## MgNi2Cu3 in P6/mmm
hybrid DFT (HSE06) results
lowest zone-centre optic mode frequency (negative when imaginary): -39.58 cm^-1

## Al<sub>6</sub>PSb<sub>5</sub> in P3m1
PET-MAD-S 1.6 (machine-learned potential) results
lowest zone-centre optic mode frequency (negative when imaginary): 34.14 cm^-1
lattice thermal conductivity at 300 K, averaged over x, y and z: 24.50 W m⁻¹ K⁻¹
basal-plane (⊥ c) lattice thermal conductivity at T = 300 K: 27.61 W m⁻¹ K⁻¹
c-axis phonon thermal conductivity κ<sub>ph</sub> at T = 300 K: 18.29 W m⁻¹ K⁻¹
mean κ<sub>lat</sub> of the monoisotopic crystal at T = 300 K: 24.96 W m⁻¹ K⁻¹